monoclinic Mo2 Ni3 O11 Te1 (space group C2/m) was studied in r2SCAN, with HSE06's ε∞, where its static dielectric constant equals 9.1.
tetragonal As4 Cd1 In2 Si1 (space group I-42m) was studied in r2SCAN and r2SCAN+rVV10, where its static dielectric constant equals 14.8.
Within r2SCAN0, rhombohedral Hf7 O16 Sr2 (space group R-3) is found to have a static dielectric constant of 16.2.
Within r2SCAN, cubic Ca6 O8 Zr1 (space group Fm-3m) is found to have a static dielectric constant of 12.8.
monoclinic Na2 Sc1 Se4 Y1 (space group P2/m) was studied in PBEsol, where its static dielectric constant equals 16.2.
rhombohedral In1 Se2 Y1 (space group R3m) was studied in r2SCAN and r2SCAN+rVV10, where its static dielectric constant equals 34.8.
Within r2SCAN and r2SCAN+rVV10, orthorhombic Ba1 Ca1 Sb2 Zn1 (space group Cmc2_1) is found to have a static dielectric constant of 18.3.
orthorhombic Cd4 S1 Se3 (space group Pmn2_1) was studied in r2SCAN and r2SCAN+rVV10, where its static dielectric constant equals 9.4.
monoclinic Cr1 Ga1 O3 (space group C2/c) was studied in r2SCAN+U and HSE06, where its static dielectric constant equals 9.2.
trigonal Hg1 Mg2 S4 Zn1 (space group P3m1) was studied in PBEsol (remark: doubtful), where its static dielectric constant equals 9.8.
hexagonal Ba1 Ca2 In6 O12 (space group P-6) was studied in r2SCAN, where its static dielectric constant equals 15.9.
Within PBEsol, monoclinic In3 Na3 S2 Se4 (space group C2/m) is found to have a static dielectric constant of 15.8.
Gd6CoCl10 (space group P-1) was studied in r2SCAN+rVV10 and HSE06, where its static dielectric constant equals 8.6.
Within r2SCAN, trigonal Cu2 Ga1 In1 O4 (space group P-3m1) is found to have a static dielectric constant of 9.6.
Within HSE06, GaAlO3 (space group R32) is found to have a static dielectric constant of 12.2.
monoclinic Cd1 Cl1 I1 Mg1 O2 Pb1 (space group Cm) was studied in PBEsol, where its static dielectric constant equals 15.4.